First-principles data

[r2SCAN] ZrTi₂Ga [P4/mmm]: magnetic moment = 0.00 μB per formula unit